Computed values

| formula | space group | case | method | ΔV/V [%] |
|---|---|---|---|---|
| Ti5Pt4NiGe5 | R3m | at 3 GPa | r²SCAN | -1.733 |
| Mg2Zn2S3Te | P3m1 | at 4 GPa | HSE | -6.017 |
| MgHf2Au3 | #123 | under 5 GPa pressure | r²SCAN | -3.853 |
| NaSrInF6 | #149 | under 10 GPa pressure | r²SCAN | -13.96 |
| wurtzite aluminum phosphide | - | under 0.5 GPa pressure | r²SCAN | -0.542 |
| Ca3SSe2 | #164 | under 1 GPa pressure | r²SCAN | -1.726 |
| Y3InN2 | #194 | under 12 GPa pressure | r²SCAN | -8.754 |